DFT results

| compound | symmetry | theory | result |
|---|---|---|---|
| fcc Sn | - | revTPSS | unit cell volume (4 atoms) 104.4 Å³ |
| Sc3CAs | Cmcm | DFT (PBEsol) | volume of the conventional unit cell (20 atoms) 335.4 Å³ |
| Ga₂TeSe | R3m, rhombohedral | PET-MAD-S 1.6+D3(BJ) (machine-learned potential) | volume of the unit cell (hexagonal axes) 327.4 Å³; number of atoms in the cell 12; volume per atom 27.29 Å³ |
| intermetallic ErAu₄ | I4/m, tetragonal | DFT (r2SCAN) | cell volume (10 atoms) 187.8 Å³ |